First-principles data

Crystal & Symmetry & System & observed & Method & Electronic specific heat coefficient [mJ/(mol K²)] \\
\hline
TiGa$_{2}$Al & I$\bar{4}$m2 & - & - & PBEsol+DMFT & 3.772 \\
Mo$_{2}$RuNiSi$_{2}$ & R3m & - & - & PBEsol+DMFT & 26.574 \\
Ru$_{7}$Cu & Fm$\bar{3}$m & - & - & PBEsol+DMFT & 37.568 \\
NbWAu$_{8}$ & P4/m & keeping the NbWPd$_{8}$ lattice & - & PBEsol+DMFT & 25.27 \\
Ti$_{3}$Nb & Amm2 & (010) surface, 7.9 Å thin film & - & PBEsol+DMFT & 15.980 \\
BaCu$_{3}$O$_{4}$ & Cmmm & ε$_{biax}$ = +2% in the (010) plane & - & PBEsol+DMFT & 24.608 \\
FeCo$_{4}$ & P$\bar{3}$m1 & (0001) surface, 20.2 Å thin film & - & PBEsol+DMFT & 65.05 \\
MoRu$_{2}$ & - & slab model of the (0001) surface, thickness: approx. 13 Å & - & PBEsol+DMFT & 7.794 \\
V2Sn3Se10 & P-3m1 & at 8 GPa & - & PBEsol+DMFT & 61.86 \\
NbW$_{2}$CrN$_{2}$ & P4mm & - & - & PBEsol+DMFT & 5.562 \\
Mo2NbVSe8 & Pmm2 & - & - & PBEsol+DMFT & 22.62 \\
β-Nb2C & P-31m & - & NbC0.5 (alloy, orthorhombic): Sommerfeld coefficient 0.839 mJ/(mol K²) & PBEsol+DMFT & 2.658 \\
HfNbSe$_{2}$Te$_{2}$ & C2/m & ε$_{biax}$ = +0.5% in the (100) plane & - & PBEsol+DMFT & 8.766 \\
Sr$_{2}$Cu$_{3}$O$_{5}$ & Immm & ε$_{biax}$ = -2.25% in the (001) plane & - & PBEsol+DMFT & 54.40 \\
NbW3Se7Te & P3m1 & - & - & PBEsol+DMFT & 8.21 \\
ScNiCu & Cmcm & - & - & PBEsol+DMFT & 5.958 \\